DFT results

r²SCAN+rVV10 run on Pu2ScTl3S6 (C2/m, #12) finished: unit-cell volume (24 atoms) = 613.2 Å³
DFT (r2SCAN) run on InPd2Ti (P4/mmm, #123) finished: volume of the conventional unit cell (4 atoms) = 66.81 Å³